* tetragonal Ta$_3$Zn$_4$ (I4/mmm): r2SCAN energy above hull 119 meV/atom, cohesive energy 4.29 eV/atom, states at Fermi level 0.39 per eV per atom, unenhanced Sommerfeld coefficient 6.37 mJ/(mol K²), density 12.28 g/cm³, formation energy with spin-orbit coupling -0.036 eV/atom
* tetragonal La$_2$NbRh$_4$As$_3$ (P$\bar{4}$m2): r2SCAN energy above hull 93 meV/atom, cohesive energy 5.46 eV/atom, states at Fermi level 0.33 per eV per atom, unenhanced Sommerfeld coefficient 7.7 mJ/(mol K²), density 8.90 g/cm³
* hexagonal YRh$_3$Sn$_2$ (P6/mmm): r2SCAN energy above hull 89 meV/atom, cohesive energy 5.13 eV/atom, states at Fermi level 0.38 per eV per atom, unenhanced Sommerfeld coefficient 5.34 mJ/(mol K²), density 9.09 g/cm³, formation energy with spin-orbit coupling -0.631 eV/atom
* Hf3PdPt2In2Al (Amm2): r2SCAN energy above hull 1 meV/atom, cohesive energy 5.64 eV/atom, states at Fermi level 0.22 per eV per atom, unenhanced Sommerfeld coefficient 4.77 mJ/(mol K²), density 12.81 g/cm³, formation energy with spin-orbit coupling -0.872 eV/atom